SrSn(PO4)2 (C2/c), at 300 K by r2SCAN -> a-axis lattice thermal conductivity of a single 100 nm grain 1.6 W/m-K, grain-interior phonon thermal conductivity parallel to b at 100 nm grain size 3.0 W/m-K, single-grain lattice thermal conductivity κ$_l$ (c axis, 100 nm grain) 1.9 W/m-K
Ti2MoS4Se2 (Cm) by r²SCAN+D3(BJ) -> average Mo-site bond length (6 nearest neighbors) 2.447 Å